Calculated properties

Cd2Zn3MgS4Se2 (space group P1, no. 1) by PBEsol => unit cell volume (Z = 1) 270.0 Å³, volume per atom 22.50 Å³